{"compound": "Sc5Ni2Te", "space_group": "I4/mcm", "method": "r2SCAN", "elastic stiffness C11 [GPa]": 114, "elastic stiffness C12 [GPa]": 63.2, "elastic stiffness C13 [GPa]": 66.5, "elastic stiffness C33 [GPa]": 101, "elastic stiffness C44 [GPa]": 55.6, "elastic stiffness C66 [GPa]": 24.4}
{"compound": "BaOsFeO6", "space_group": "P312", "system": "(11-20)-oriented surface, slab thickness = 10.2 Å", "method": "r2SCAN", "surface electron affinity [eV]": 5.0}
{"compound": "K2HgSi4O10", "space_group": "P-1", "method": "r2SCAN", "convex hull distance ΔE_hull [meV/atom]": 0.0, "E_coh [eV/atom]": 5.48, "density [g/cc]": 3.59, "ΔHf (incl. SOC) [eV/atom]": -2.578}
{"compound": "GdPt2In", "space_group": "P63/mmc", "system": "(10-10)-oriented surface, slab thickness = 7.9 Å", "method": "HSE06", "remark": "doubtful: it includes the strain energy of another functional's geometry", "surface energy γ [J/m²]": 1.6}
{"compound": "Sr2CdRhO6", "space_group": "P21/c", "method": "r2SCAN", "shortest Rh–O bond length [Å]": 1.93, "shortest Cd–O bond length [Å]": 2.23, "shortest Sr–O bond length [Å]": 2.49}
{"compound": "K2ThIBr5", "space_group": "Cm", "method": "r²SCAN+D3(BJ)", "highest phonon frequency at q = 0 for the cell used in the calculation [cm^-1]": 178.2, "energy relative to the composition-weighted average of K2ThI6 and K2ThBr6 in their P-31m forms [meV/atom]": 0.286}
{"compound": "Fr3Au4", "space_group": "Cmcm", "method": "r2SCAN", "D(EF) [per eV per atom]": 0.20}
{"compound": "Y3As2P", "space_group": "P-3m1", "method": "r2SCAN", "electron occupation of the 4d subshell per yttrium atom": 1.9, "electron occupation of the 4s subshell per arsenic atom": 1.5, "band center ε_4s − EF of occupied As states [eV]": -10.30, "electron occupation of the 4p subshell per arsenic atom": 4.0, "band center ε_4p − EF of occupied As states [eV]": -2.19, "electron occupation of the 3p subshell per phosphorus atom": 4.0}
{"compound": "ordered Mg0.4Cd0.6Se", "space_group": "Cm", "method": "SCAN+rVV10", "remark": "doubtful: it includes the strain energy of another functional's geometry", "formation energy from the elements [eV/atom]": -1.0}
{"compound": "potassium tetraselenoantimonate", "space_group": "R3c", "system": "hole-type charge carriers", "method": "r²SCAN + spin-orbit coupling", "Seebeck coefficient (1e+18 cm⁻³ doping, 300 K) [μV/K]": 573, "Seebeck coefficient (1e+19 cm⁻³ doping, 300 K) [μV/K]": 377, "Seebeck coefficient (1e+20 cm⁻³ doping, 300 K) [μV/K]": 199, "Seebeck coefficient (1e+21 cm⁻³ doping, 300 K) [μV/K]": 72}
{"compound": "ordered Ba0.5Sr0.25Ca0.25S", "space_group": "Cmmm", "method": "HSE06", "energy relative to the composition-weighted average of Sr3CaS4 and Ba3CaS4 in their Cmmm forms [meV/atom]": 35.20}
{"compound": "NiGa2Se4", "space_group": "P-3m1", "system": "600 K", "method": "r²SCAN+rVV10", "phonon frequency below which 50% of the heat is carried for a grain size of 100 nm [cm^-1]": 66, "phonon frequency below which 90% of the heat is carried for a grain size of 100 nm [cm^-1]": 113}
{"compound": "CeY3N4", "space_group": "Cmmm", "method": "r2SCAN", "electron occupation of the 5d subshell per cerium atom": 1.7, "band center ε_5d − EF of occupied Ce states [eV]": -3.29, "electron occupation of the 4f subshell per cerium atom": 1.0, "band center ε_4f − EF of occupied Ce states [eV]": -1.19, "electron occupation of the 4d subshell per yttrium atom": 1.4, "band center ε_4d − EF of occupied Y states [eV]": -3.05}
{"compound": "NbI3BrCl", "space_group": "P-1", "method": "r²SCAN+rVV10", "average Bader volume per Nb atom [Å^3]": 13.3, "average Bader volume per I atom [Å^3]": 43.4, "average Bader volume per Br atom [Å^3]": 34.2, "average Bader volume per Cl atom [Å^3]": 30.9}
{"compound": "PH4I", "space_group": "P4/nmm", "method": "r²SCAN+rVV10", "Vzz(P) [×10²¹ V/m²]": -0.20, "P-site field-gradient asymmetry parameter": 0.00, "Vzz(H) [×10²¹ V/m²]": 1.57, "H-site field-gradient asymmetry parameter": 0.01, "unsigned quadrupole coupling constant (QCC) of H [MHz]": 0.109, "highest nuclear quadrupole resonance frequency of hydrogen [MHz]": 0.082}
{"compound": "Ni5Pd12Pt", "space_group": "C2/m", "method": "r2SCAN", "Fermi-level density of states g(EF) in the presence of SOC [per eV per atom]": 0.78}
{"compound": "ordered Cs0.5Rb0.25K0.25Br", "space_group": "P2/m", "method": "r²SCAN+rVV10", "electron occupation of the 5p subshell per cesium atom": 6.0, "cesium 5p band centre (filled states only, valence band top at zero) [eV]": -6.33, "electron occupation of the 4p subshell per rubidium atom": 6.0, "rubidium 4p band centre (filled states only, valence band top at zero) [eV]": -8.64, "electron occupation of the 3p subshell per potassium atom": 6.0, "potassium 3p band centre (filled states only, valence band top at zero) [eV]": -11.51}
{"compound": "BeNa2GeS4", "space_group": "I-4", "method": "PET-OMat-S (machine-learned potential)", "elastic constant C44 [GPa]": 25.44, "Poisson's ratio from the Hill-averaged bulk and shear moduli": 0.325, "longitudinal acoustic velocity (polycrystalline average) [km/s]": 4.862, "transverse acoustic velocity vT in polycrystalline form [km/s]": 2.477, "ΘD (elastic) [K]": 298.0}
{"compound": "cubic boron arsenide", "system": "defect pair of a Si-for-As substitution and an As vacancy defect", "method": "HSE06", "remark": "Si_As–v_As(0) can rearrange into a lower defect; v_As(0) can rearrange into a lower defect", "complex binding energy (Fermi energy at mid-gap, positive if bound) [eV]": 0.43, "complex binding energy (neutral pair from neutral constituents, positive if bound) [eV]": 1.34}
{"compound": "ZnBe2Te3", "space_group": "Cc", "method": "r2SCAN", "remark": "signs depend on the cell's orientation", "optical-phonon contribution to the Pockels tensor element r33 [pm/V]": 0.47, "optical-phonon contribution to the Pockels tensor element r21 [pm/V]": 0.27, "optical-phonon contribution to the Pockels tensor element r62 [pm/V]": 0.32, "optical-phonon contribution to the Pockels tensor element r11 [pm/V]": -0.36, "optical-phonon contribution to the Pockels tensor element r51 [pm/V]": -0.20, "optical-phonon contribution to the Pockels tensor element r23 [pm/V]": -0.20}
{"compound": "HoCu4Al8", "space_group": "I4/mmm", "method": "r2SCAN", "D(EF) [per eV per atom]": 0.25}
{"compound": "C6H6O5S", "space_group": "P21/c", "method": "r²SCAN+rVV10", "hole mass along the b-axis [m₀]": 4.2, "hole effective mass at 10° from the c axis [m₀]": 4.9, "mh* (10° from a*) [m₀]": 14}
{"compound": "Nb2AuIn", "space_group": "I4/mmm", "method": "r2SCAN", "mean atomic volume [Å^3/atom]": 18}
{"compound": "Cr2Se9", "space_group": "C2/c", "method": "r²SCAN+rVV10 shifted to the HSE06 gap", "refractive index n (λ → ∞)": 3.19, "electronic part of the relative permittivity (εel)": 10.2, "589 nm refractive index": 3.94, "birefringence Δn at long wavelengths": 0.420, "Δn at 589 nm": 0.672, "lowest photon energy with direct absorption coefficient α_dir ≥ 1 μm⁻¹ [eV]": 1.23}
{"compound": "RaZrO3", "space_group": "Pm-3m", "method": "LDA", "wavenumber of the lowest-lying optical phonon at the Brillouin zone centre (negative if imaginary) [cm^-1]": 117.8, "⟨ε∞⟩": 5.001, "long-wavelength refractive index n∞ averaged over polarisation directions": 2.236, "optical anisotropy Δn (ne − no)": 0.000}
{"compound": "C8H8FNO", "space_group": "Cc", "method": "r²SCAN+rVV10", "hole eff. mass (a direction) [m₀]": 1.2}
{"compound": "ScI3", "system": "Ti substituting for Sc in a sheet, 1 in 8", "method": "HSE06", "substitution energy E_sub [eV]": 1.7}
{"compound": "Gd6RuBi2", "space_group": "P-62m", "method": "r2SCAN", "maximum local moment m_max [μB]": 7.52, "magnetisation μ0M [T]": 2.16, "energetic preference for ferromagnetism over the lowest-lying alternative ordering [meV per magnetic atom]": 41}
{"compound": "Sc2CF2", "space_group": "P-3m1", "system": "S-for-F substitution, in the growth limit that most favours this defect", "method": "r²SCAN+rVV10 with HSE06 band edges", "E_f(q = 0, EF = E_VBM) [eV]": 3.12, "E_f(q = -1, EF = E_VBM) [eV]": 3.18}
{"compound": "YGa2(10-11) [P6/mmm]/antimony(0001) [R-3m]", "method": "r²SCAN+rVV10", "interfacial work of separation [J/m²]": 0.867, "d_min (film–substrate) [Å]": 2.68, "V_CPD [eV]": -0.0606}
{"compound": "Ti4W5", "space_group": "P-3m1", "system": "-2% biaxial strain parallel to (10-10)", "method": "EAM (force field)", "strain energy [meV/atom]": 16.89, "average in-plane stress (tensile positive) [GPa]": -8.327}
{"compound": "zircon (ZrSiO4)", "system": "defect pair of a P-for-Si substitution and an O vacancy defect", "method": "HSE06", "complex binding energy (Fermi energy at the valence band edge, positive if bound) [eV]": -0.81, "complex binding energy (Fermi energy at mid-gap, positive if bound) [eV]": 0.74, "complex binding energy (neutral pair from neutral constituents, positive if bound) [eV]": 1.59}